[r²SCAN] Hf2NbN3 (R3m, no. 160): unit-cell volume (hexagonal axes) = 203.2 Å³, number of formula units Z = 3
[AM05] titanium(IV) oxide (Pmmn, no. 59) (remark: doubtful: it relaxed to a cell whose proportions differ from the given one's by over 8%): unit-cell volume (6 atoms) = 76.33 Å³, volume per atom = 12.72 Å³
[PBEsol] Ga6AlP6Sb (R3m, no. 160): unit-cell volume (hexagonal axes) = 892.3 Å³, number of atoms in the cell = 42, volume per atom = 21.25 Å³
[N12] TaNb5W4Mo2 (I4mm, no. 107): unit-cell volume (24 atoms) = 396.4 Å³
[r²SCAN+rVV10] CH2ClHgN5 (P21/c, no. 14): unit-cell volume (Z = 4) = 478.8 Å³, volume per atom = 11.97 Å³
[r²SCAN] BaPdAgSnGe (Imm2, no. 44): unit-cell volume = 239.6 Å³, number of atoms in the cell = 10
[r²SCAN] TlInF6 (R-3, no. 148): unit-cell volume (hexagonal axes, 24 atoms) = 363.8 Å³
[MACE-MPA-0 (machine-learned potential)] α-zirconium (P63/mmc, no. 194): unit-cell volume = 46.93 Å³, number of atoms in the cell = 2
[r²SCAN] Sc4CuZn (P4/mmm, no. 123): unit-cell volume (Z = 1) = 121.2 Å³, volume per atom = 20.20 Å³
[PET-OMAD-S (machine-learned potential)] Pt5Au3 (I4/mmm): unit-cell volume = 250.7 Å³, number of atoms in the cell = 16
[r²SCAN+U] CoAlTeO6 (C2/c, no. 15): unit-cell volume (36 atoms) = 363.6 Å³
[r²SCAN] Be2ScF7 (R-3, no. 148): unit-cell volume (hexagonal axes) = 461.1 Å³, number of atoms in the cell = 30
[r²SCAN] MgGaAlSnN4 (P-421c): unit-cell volume (Z = 8) = 789.8 Å³
[AM05] Li4Cu (I4/mmm, no. 139): unit-cell volume (10 atoms) = 162.6 Å³
[r²SCAN+rVV10] C16H14Br2N2O2 (P21/c, no. 14): unit-cell volume = 739.4 Å³, number of atoms in the cell = 72
[r²SCAN] elemental iron (R-3m, no. 166): unit-cell volume (hexagonal axes, 9 atoms) = 109.4 Å³
[rVV10] C22H24S2 (P-1): unit-cell volume (48 atoms) = 435.0 Å³
[MACE-MPA-0 (machine-learned potential)] KGdO2 (R-3m, no. 166): unit-cell volume (hexagonal axes, 12 atoms) = 204.6 Å³
[r²SCAN+rVV10] Au2SnMoS6 (P1, no. 1): unit-cell volume = 1821 Å³, number of atoms in the cell = 80, volume per atom = 22.76 Å³
[r²SCAN] Hf4RhZn (P4/mmm): unit-cell volume = 114.5 Å³, number of atoms in the cell = 6
[PBEsol] GeIn2Te4 (I-4): unit-cell volume (14 atoms) = 490.4 Å³
[r²SCAN] Ag3Cu4O8 (C2/m, no. 12): unit-cell volume = 360.9 Å³, number of formula units Z = 2
[BEEF-vdW] TiHf2 (Cmmm, no. 65): unit-cell volume = 248.1 Å³, number of formula units Z = 4
[HSE06] BaRuNiAs2 (I-4m2, no. 119): unit-cell volume (Z = 2) = 202.2 Å³, volume per atom = 20.22 Å³